Computed values

Compound; Symmetry; Theory; Result
AuCd4; Ccce; revPBE+D3(BJ); cell volume V (20 atoms) 438.2 Å³
BeCs4Sb2; R-3m; r²SCAN+rVV10; "cell volume V (hexagonal axes) 1034 Å³; number of formula units Z 3"
AlCa3; Fm-3m; GGA-PBE; cell volume V (Z = 4) 499.2 Å³
ordered K0.5Na0.5H; R-3m; r²SCAN; "cell volume V (hexagonal axes) 216.2 Å³; number of atoms in the cell 12"